DFT results

TiZrZn2 (space group Fm-3m) was studied in vdW-DF-cx, where its density of electronic states g(E) within roughly 0.2 eV on either side of the Fermi level equals 0.348 states/eV per atom.

Within DFT-LDA, CaRu2GeAs (space group I4mm) is found to have a density of electronic states g(E) within roughly 0.2 eV on either side of the Fermi level of 0.545 states/eV per atom.

Within HSE, ZrIrCoAl (space group F-43m) (+2.4% biaxial strain parallel to (001), zero out-of-plane strain) is found to have a density of electronic states g(E) within roughly 0.2 eV on either side of the Fermi level of 0.220 states/eV per atom, a near-EF spin polarization of 99.98 %, a largest atomic spin magnetic moment of 1.666 μB, an E(ε) − E(0) of 20.82 meV atom⁻¹ and an average in-plane stress (tensile positive) of 8.708 GPa.

Within r²SCAN, Cs2CrClBr5 (space group I4mm) (+2.4% biaxial strain parallel to (001), zero out-of-plane strain) is found to have a density of electronic states g(E) within roughly 0.2 eV on either side of the Fermi level of 1.289 states/eV per atom, a near-EF spin polarization of 55.98 %, a largest atomic spin magnetic moment of 2.840 μB, an E(ε) − E(0) of 3.274 meV atom⁻¹ and an average in-plane stress (tensile positive) of 0.546 GPa.

NbSn2S3Se3 (space group R3) (at 2 GPa) was studied in optB88-vdW (remark: doubtful: the average over energy may be far from the value at the Fermi level itself, and can even change the other way), where its density of electronic states g(E) within roughly 0.2 eV on either side of the Fermi level equals 0.238 states/eV per atom.

Within r²SCAN+SOC, Sc4SbTe4 (space group C2/m) is found to have a density of electronic states g(E) within roughly 0.2 eV on either side of the Fermi level of 0.325 states/eV per atom.

Cr4FeIr4 (space group Imm2) was studied in mBEEF (remark: doubtful: the average over energy may be far from the value at the Fermi level itself, and can even change the other way), where its density of electronic states g(E) within roughly 0.2 eV on either side of the Fermi level equals 1.111 states/eV per atom.

Within r²SCAN, ZrW2NbC4 (space group C2/m) is found to have a density of electronic states g(E) within roughly 0.2 eV on either side of the Fermi level of 0.246 states/eV per atom.

Within WC, AgYGaSn (space group Pmmm) (using the MgYGaSn cell parameters) is found to have a density of electronic states g(E) within roughly 0.2 eV on either side of the Fermi level of 0.415 states/eV per atom and a mean carrier speed at the Fermi energy of 7.131 10⁵ m/s.

Cr2B3 (space group Cmcm) (+0.5% uniaxial strain along [010]) was studied in r²SCAN, where its density of electronic states g(E) within roughly 0.2 eV on either side of the Fermi level equals 0.577 states/eV per atom, its E(ε) − E(0) equals 0.281 meV atom⁻¹ and its applied uniaxial stress (σ > 0 for tension) equals 2.731 GPa.

Within revTPSS, Ge4SiC5 (space group Cm) (under uniaxial strain of +0.5% in the [010] direction) (remark: doubtful) is found to have a density of electronic states g(E) within roughly 0.2 eV on either side of the Fermi level of 0.114 states/eV per atom.

LiO2 (space group Fm-3m) was studied in HSEsol, where its density of electronic states g(E) within roughly 0.2 eV on either side of the Fermi level equals 0.528 states/eV per atom, its mean carrier speed at the Fermi energy equals 8.081 10⁵ m/s and its relative energy E_rel (reference: Pnnm structure) equals 1491 meV atom⁻¹.